Calculated properties

At the r²SCAN level, MgSnF4 (space group Cmc21) shows a hole mass parallel to the c-axis of 2.8 m_e, an a-axis hole mass m$_h$,a of 5.7 m_e and a m$_h$* (∥ b) of 12 m_e. At the r2SCAN+rVV10 level, C$_{12}$H$_8$MoN$_2$O$_4$Zn (space group P2$_1$/m) shows a m$_h$* (∥ b) of 1.1 m_e, a m$_h$* (7° from c) of 2.6 m_e and a hole mass 7° off the bc-plane normal of 8.2 m_e.